ZnInF4 (zinc indium fluoride) (space group P1) / r2SCAN / energy offset between the first and second valence bands: 1.68 eV
AgHg2PaBr6 (space group P-3m1) / r2SCAN+rVV10 / energy above the convex hull: 76 meV atom⁻¹ / cohesive energy: 3.01 eV per atom / mass density: 6.01 g/cm^3 / formation energy E_f calculated with spin–orbit coupling (SOC): -0.954 eV per atom
hexagonal Zr3Al3C5(0001)/trigonal IrGe4(10-11) / r2SCAN+rVV10 / interface separation energy: 2.09 J m⁻² / minimum distance across the interface d_min: 2.42 angstrom / contact potential difference Φ(Zr3Al3C5) − Φ(IrGe4): -1.87 eV
Rb2ZrI4Br2 (space group I4/mmm) / r2SCAN+rVV10 / magnitude of the Zr quadrupole coupling constant: 27.1 MHz / max. NQR freq. (Zr): 8.12 MHz / Vzz at the I nucleus: 18.5 ×10²¹ V/m² / asymmetry parameter η of the I EFG tensor: 0.31 / magnitude of the I quadrupole coupling constant: 308 MHz / max. NQR freq. (I): 90.8 MHz